* KGa [Pnma, #62]: DFT (r2SCAN) B_0 16 GPa